Task: estimate the r2SCAN+rVV10 result for tetragonal CsO4RuTl (I-4).
Answer: E above hull 177 meV per atom, E_coh 4.13 eV per atom, ρ 4.31 g/cm^3 and spin-orbit-corrected formation energy per atom -1.076 eV per atom